First-principles data

crystal  symmetry  functional  CBM spin splitting (HSE06) [meV]  HSE06 band gap including spin-orbit coupling [eV]  spin splitting at the top of the valence band with the HSE06 hybrid functional [meV]  coefficient of the k-linear term in the conduction-band-edge spin splitting calculated with HSE06 [eV Å]  difference between the minimum direct gap and the fundamental gap (HSE06+SOC) [eV]  valence-band-edge valley splitting calculated with HSE06 [meV]
K5Au(CN)4  R3m  HSE06 with spin-orbit coupling  0.000  2.88  1  0.02  0.17  1